MnIrP in Pnma was studied in r²SCAN, where its principal component of the electric field gradient at the manganese site equals -2.56 ×10²¹ V/m², its Mn quadrupolar coupling constant CQ (absolute value) equals 20.4 MHz, its highest nuclear quadrupole resonance frequency of manganese equals 6.12 MHz, its principal component of the electric field gradient at the phosphorus site equals -1.94 ×10²¹ V/m² and its quadrupole asymmetry parameter for phosphorus equals 0.83. Within r²SCAN, LiTlF4 in I41/a is found to have a principal component of the electric field gradient at the lithium site of 0.111 ×10²¹ V/m², a quadrupole asymmetry parameter for lithium of 0.00, a Li quadrupolar coupling constant CQ (absolute value) of 0.107 MHz, a highest nuclear quadrupole resonance frequency of lithium of 0.054 MHz, a principal component of the electric field gradient at the thallium site of -2.42 ×10²¹ V/m² and a quadrupole asymmetry parameter for thallium of 0.00. CaCu2In5 in Immm was studied in r²SCAN, where its principal component of the electric field gradient at the calcium site equals 1.10 ×10²¹ V/m², its quadrupole asymmetry parameter for calcium equals 0.28, its Ca quadrupolar coupling constant CQ (absolute value) equals 1.08 MHz, its highest nuclear quadrupole resonance frequency of calcium equals 0.230 MHz, its principal component of the electric field gradient at the copper site equals 1.23 ×10²¹ V/m² and its quadrupole asymmetry parameter for copper equals 0.48. tellurium(IV) oxide (TeO2) in C2 was studied in r²SCAN, where its principal component of the electric field gradient at the tellurium site equals -50.4 ×10²¹ V/m² and its quadrupole asymmetry parameter for tellurium equals 0.26. Within r²SCAN, Nd7VO4Se8 in Pbam is found to have a principal component of the electric field gradient at the vanadium site of 10.9 ×10²¹ V/m², a quadrupole asymmetry parameter for vanadium of 0.48, a V quadrupolar coupling constant CQ (absolute value) of 13.6 MHz and a highest nuclear quadrupole resonance frequency of vanadium of 2.85 MHz. C12H10Cl2N6S2Zn in C2/c was studied in r²SCAN+rVV10, where its principal component of the electric field gradient at the zinc site equals 1.49 ×10²¹ V/m², its quadrupole asymmetry parameter for zinc equals 0.70, its Zn quadrupolar coupling constant CQ (absolute value) equals 4.41 MHz, its highest nuclear quadrupole resonance frequency of zinc equals 1.23 MHz, its principal component of the electric field gradient at the sulfur site equals 20.0 ×10²¹ V/m² and its quadrupole asymmetry parameter for sulfur equals 0.04. C2H6Cd3I6N2O2 in Pnnm was studied in r²SCAN+rVV10, where its principal component of the electric field gradient at the nitrogen site equals -5.43 ×10²¹ V/m², its quadrupole asymmetry parameter for nitrogen equals 0.28, its N quadrupolar coupling constant CQ (absolute value) equals 2.68 MHz and its highest nuclear quadrupole resonance frequency of nitrogen equals 2.20 MHz. Hf3CoB7 in Cmcm was studied in r²SCAN, where its principal component of the electric field gradient at the cobalt site equals 4.47 ×10²¹ V/m², its quadrupole asymmetry parameter for cobalt equals 0.67, its Co quadrupolar coupling constant CQ (absolute value) equals 45.4 MHz and its highest nuclear quadrupole resonance frequency of cobalt equals 9.27 MHz. Within r²SCAN+rVV10, C12H16FeN6O2S2 in P-1 is found to have a principal component of the electric field gradient at the sulfur site of 21.8 ×10²¹ V/m², a quadrupole asymmetry parameter for sulfur of 0.08, a S quadrupolar coupling constant CQ (absolute value) of 36.6 MHz and a highest nuclear quadrupole resonance frequency of sulfur of 18.3 MHz. Within r²SCAN+U, KFe(CO3)2 in R-3 is found to have a principal component of the electric field gradient at the potassium site of -2.71 ×10²¹ V/m², a quadrupole asymmetry parameter for potassium of 0.00, a K quadrupolar coupling constant CQ (absolute value) of 3.94 MHz, a highest nuclear quadrupole resonance frequency of potassium of 1.97 MHz, a principal component of the electric field gradient at the iron site of 1.14 ×10²¹ V/m² and a quadrupole asymmetry parameter for iron of 0.04. TlCuSc2S4 in Cmcm was studied in r²SCAN, where its principal component of the electric field gradient at the thallium site equals 7.21 ×10²¹ V/m², its quadrupole asymmetry parameter for thallium equals 0.55, its principal component of the electric field gradient at the copper site equals -2.43 ×10²¹ V/m², its quadrupole asymmetry parameter for copper equals 0.74, its Cu quadrupolar coupling constant CQ (absolute value) equals 12.9 MHz and its highest nuclear quadrupole resonance frequency of copper equals 7.01 MHz. ScRhGa3 in Pm-3m was studied in r²SCAN, where its principal component of the electric field gradient at the scandium site equals 3.37 ×10²¹ V/m², its quadrupole asymmetry parameter for scandium equals 0.00, its Sc quadrupolar coupling constant CQ (absolute value) equals 17.9 MHz, its highest nuclear quadrupole resonance frequency of scandium equals 3.84 MHz, its principal component of the electric field gradient at the rhodium site equals 4.77 ×10²¹ V/m² and its quadrupole asymmetry parameter for rhodium equals 0.00. Within r²SCAN, YRh4In in F-43m is found to have a principal component of the electric field gradient at the yttrium site of 0.00 ×10²¹ V/m², a principal component of the electric field gradient at the rhodium site of -0.49 ×10²¹ V/m², a quadrupole asymmetry parameter for rhodium of 0.00 and a principal component of the electric field gradient at the indium site of 0.00 ×10²¹ V/m². Within r²SCAN, SrMg2InSn in I4mm is found to have a principal component of the electric field gradient at the strontium site of 1.82 ×10²¹ V/m², a quadrupole asymmetry parameter for strontium of 0.00, a Sr quadrupolar coupling constant CQ (absolute value) of 13.5 MHz, a highest nuclear quadrupole resonance frequency of strontium of 2.24 MHz, a principal component of the electric field gradient at the magnesium site of -0.66 ×10²¹ V/m² and a quadrupole asymmetry parameter for magnesium of 0.18. LuNbB4 in P6/mmm was studied in r²SCAN, where its principal component of the electric field gradient at the lutetium site equals 6.23 ×10²¹ V/m², its quadrupole asymmetry parameter for lutetium equals 0.00, its Lu quadrupolar coupling constant CQ (absolute value) equals 525 MHz, its highest nuclear quadrupole resonance frequency of lutetium equals 113 MHz, its principal component of the electric field gradient at the niobium site equals 2.01 ×10²¹ V/m² and its quadrupole asymmetry parameter for niobium equals 0.00. La9Al3O2 in P-3m1 was studied in r²SCAN, where its principal component of the electric field gradient at the oxygen site equals 0.01 ×10²¹ V/m². RbEuPS4 in P21/m was studied in r²SCAN+rVV10, where its principal component of the electric field gradient at the rubidium site equals 2.76 ×10²¹ V/m², its quadrupole asymmetry parameter for rubidium equals 0.92, its Rb quadrupolar coupling constant CQ (absolute value) equals 8.92 MHz, its highest nuclear quadrupole resonance frequency of rubidium equals 5.04 MHz, its principal component of the electric field gradient at the europium site equals -9.02 ×10²¹ V/m² and its quadrupole asymmetry parameter for europium equals 0.41. Within r²SCAN+rVV10, KBePuSe3 in P21/m is found to have a principal component of the electric field gradient at the potassium site of -0.96 ×10²¹ V/m², a quadrupole asymmetry parameter for potassium of 0.78, a K quadrupolar coupling constant CQ (absolute value) of 1.41 MHz, a highest nuclear quadrupole resonance frequency of potassium of 0.772 MHz, a principal component of the electric field gradient at the beryllium site of -0.29 ×10²¹ V/m² and a quadrupole asymmetry parameter for beryllium of 0.28. Within r²SCAN, Sr2AgGaN in P21/m is found to have a principal component of the electric field gradient at the nitrogen site of 0.88 ×10²¹ V/m², a quadrupole asymmetry parameter for nitrogen of 0.31, a N quadrupolar coupling constant CQ (absolute value) of 0.434 MHz and a highest nuclear quadrupole resonance frequency of nitrogen of 0.359 MHz. Cs2KYF6 in Fm-3m was studied in r²SCAN, where its principal component of the electric field gradient at the cesium site equals 0.00 ×10²¹ V/m², its principal component of the electric field gradient at the potassium site equals 0.00 ×10²¹ V/m², its principal component of the electric field gradient at the yttrium site equals 0.00 ×10²¹ V/m², its principal component of the electric field gradient at the fluorine site equals -0.148 ×10²¹ V/m² and its quadrupole asymmetry parameter for fluorine equals 0.00. Within r²SCAN, La4IrSb in P21/m is found to have a principal component of the electric field gradient at the antimony site of -7.36 ×10²¹ V/m², a Sb quadrupolar coupling constant CQ (absolute value) of 96.6 MHz and a highest nuclear quadrupole resonance frequency of antimony of 28.6 MHz. Ca2Pd2Cu4P5 in I4/mmm was studied in r²SCAN, where its principal component of the electric field gradient at the calcium site equals -0.47 ×10²¹ V/m², its quadrupole asymmetry parameter for calcium equals 0.00, its Ca quadrupolar coupling constant CQ (absolute value) equals 0.459 MHz, its highest nuclear quadrupole resonance frequency of calcium equals 0.098 MHz, its principal component of the electric field gradient at the copper site equals 1.16 ×10²¹ V/m² and its quadrupole asymmetry parameter for copper equals 0.27. RbAgThTe3 in Cmcm was studied in r²SCAN+rVV10, where its principal component of the electric field gradient at the thorium site equals 8.80 ×10²¹ V/m², its quadrupole asymmetry parameter for thorium equals 0.23, its Th quadrupolar coupling constant CQ (absolute value) equals 662 MHz and its highest nuclear quadrupole resonance frequency of thorium equals 197 MHz. C10H10Cl3MnN2O in P-1 was studied in r²SCAN+rVV10, where its principal component of the electric field gradient at the manganese site equals -3.89 ×10²¹ V/m², its quadrupole asymmetry parameter for manganese equals 0.38, its Mn quadrupolar coupling constant CQ (absolute value) equals 31.1 MHz, its highest nuclear quadrupole resonance frequency of manganese equals 9.07 MHz, its principal component of the electric field gradient at the oxygen site equals -14.5 ×10²¹ V/m² and its quadrupole asymmetry parameter for oxygen equals 0.70.